Calculated properties

crystal  space group  theory  result
Sr<sub>2</sub>Pd<sub>3</sub>AuSn<sub>4</sub>  P-4m2, No. 115  r2SCAN meta-GGA  states at Fermi level with spin-orbit coupling 0.43 per eV per atom
SrHfZr<sub>2</sub>N<sub>4</sub>  R3m, No. 160  r2SCAN meta-GGA  states at Fermi level with spin-orbit coupling 0.21 per eV per atom
BaYAu2Sb2  P-3m1  r2SCAN+rVV10  states at Fermi level with spin-orbit coupling 0.47 per eV per atom
Hf2MoZn  P4/mmm  r2SCAN meta-GGA  states at Fermi level with spin-orbit coupling 0.88 per eV per atom
PbCl<sub>3</sub>  Pmmn, No. 59  r2SCAN+rVV10  states at Fermi level with spin-orbit coupling 0.11 per eV per atom
RhIn6Sb2  P-62m  r2SCAN+rVV10  states at Fermi level with spin-orbit coupling 0.35 per eV per atom
Sc3PuS4  R-3m  r2SCAN meta-GGA  states at Fermi level with spin-orbit coupling 0.70 per eV per atom
Bi<sub>2</sub>Ge<sub>3</sub>Te<sub>6</sub>  R3m, No. 160  r2SCAN+rVV10  states at Fermi level with spin-orbit coupling 0.09 per eV per atom
Ta<sub>2</sub>CrCo<sub>3</sub>  R-3m, No. 166  r2SCAN meta-GGA  states at Fermi level with spin-orbit coupling 0.83 per eV per atom; cohesive energy with spin-orbit coupling 5.46 eV/atom
Ca2Au6Si3  P-62m  r2SCAN meta-GGA  states at Fermi level with spin-orbit coupling 0.43 per eV per atom
LaNi<sub>3</sub>Ir<sub>2</sub>  P6/mmm, No. 191  r2SCAN meta-GGA  states at Fermi level with spin-orbit coupling 0.75 per eV per atom; cohesive energy with spin-orbit coupling 5.46 eV/atom
Ba<sub>5</sub>IrAu<sub>2</sub>  C2/c, No. 15  r2SCAN meta-GGA  states at Fermi level with spin-orbit coupling 0.53 per eV per atom
CaIrZnSn  C2/m  r2SCAN meta-GGA  states at Fermi level with spin-orbit coupling 0.47 per eV per atom
Ni<sub>11</sub>Ge<sub>2</sub>Te<sub>4</sub>  P4mm, No. 99  r2SCAN+rVV10  states at Fermi level with spin-orbit coupling 0.51 per eV per atom
ScSn2  I41/amd  r2SCAN meta-GGA  states at Fermi level with spin-orbit coupling 0.48 per eV per atom
VNi<sub>2</sub>Pt<sub>5</sub>  Pbam, No. 55  r2SCAN meta-GGA  states at Fermi level with spin-orbit coupling 1.02 per eV per atom; cohesive energy with spin-orbit coupling 5.22 eV/atom